DFT results

LiNi2P2 (space group Fmmm, no. 69) by DFT (PBEsol) => conventional cell volume 252.6 Å³, number of formula units Z 4
NiCuAl (space group Cm) by EAM (force field) (remark: doubtful: it relaxed to a cell whose proportions differ from the given one's by over 8%) => conventional cell volume (12 atoms) 158.4 Å³, volume per atom 13.20 Å³
cassiterite (tin dioxide) by CHGNet 0.3.0+D3(BJ) (machine-learned potential) => conventional cell volume (6 atoms) 74.30 Å³
alpha-germanium telluride by r2SCAN meta-GGA => conventional cell volume (hexagonal axes, 6 atoms) 167.9 Å³